Calculated properties

When Sr2CuTeO6 [I4/m] (start: r²SCAN) is calculated with spin-polarised G₀W₀@r2SCAN (with r2SCAN+U's spin-orbit coupling added), the G0W0 quasiparticle band gap including spin-orbit coupling (r2SCAN starting point) is 2.46 eV, the CBM exchange splitting Δ_ex (G₀W₀/r²SCAN + SOC) is 0.00 eV and the r2SCAN+G0W0+SOC separation between the conduction band edge and the lowest unoccupied d state is 0.00 eV.
When BaMnTeO6 [P312] (start: r²SCAN) is calculated with spin-polarised G₀W₀@r2SCAN (with PBEsol+U's spin-orbit coupling added), the G0W0 quasiparticle band gap including spin-orbit coupling (r2SCAN starting point) is 4.29 eV, the CBM exchange splitting Δ_ex (G₀W₀/r²SCAN + SOC) is 0.00 eV and the r2SCAN+G0W0+SOC separation between the conduction band edge and the lowest unoccupied d state is 0.00 eV.